First-principles data

Fe2P-type Pd2Ge by PET-OMat-S (machine-learned potential) -> unit cell volume 138.6 Å³, number of formula units Z 3
NaS (C2/m) by r2SCAN -> unit cell volume 166.8 Å³, number of atoms in the cell 8
Cu3TaO4 (copper tantalum oxide) (R-3, #148) by r2SCAN -> unit cell volume (hexagonal axes) 2698 Å³, number of formula units Z 27
Ba16 Cu1 Ga4 N16 Zn3 (Imm2, #44) by optB86b-vdW -> volume of the conventional unit cell 1758 Å³, number of atoms in the cell 80
Sc3BPb (Pm-3m) by LDA -> volume of the conventional unit cell 95.46 Å³, number of atoms in the cell 5, volume per atom 19.09 Å³
Co2 Ge1 N1 Sr1 (Cmcm, #63) by PBEsol -> conventional cell volume 279.9 Å³, number of formula units Z 4, volume per atom 14.00 Å³
C1 Mo1 N1 Zr1 (R3m, #160) by PBE -> volume of the unit cell (hexagonal axes, Z = 3) 136.1 Å³, volume per atom 11.34 Å³
Bi4S3Te3 (R3m) by PET-MAD-S 1.6+D3(BJ) (machine-learned potential) -> conventional cell volume (hexagonal axes) 901.3 Å³, number of formula units Z 3, volume per atom 30.04 Å³
Bi3 Sb2 Sc1 Te9 (P3m1, #156) by vdW-DF2 -> unit cell volume 573.9 Å³, number of formula units Z 1, volume per atom 38.26 Å³
TaMnTe2 (P21/c) by r²SCAN+D3(BJ) -> conventional cell volume 364.5 Å³, number of atoms in the cell 16
Ge1 O2 (P2/m, #10) by HSE06 -> unit cell volume (Z = 8) 230.6 Å³, volume per atom 9.610 Å³
Nd4MgRu (F-43m) by r2SCAN -> unit-cell volume 2806 Å³, number of formula units Z 16